TaTiP (P-62m) by DFT (r2SCAN) => cell volume V 137.4 Å³, number of formula units Z 3, volume per atom 15.27 Å³
CuLuS2 (R-3m) by PET-OMat-S (machine-learned potential) => unit cell volume (hexagonal axes, 12 atoms) 220.0 Å³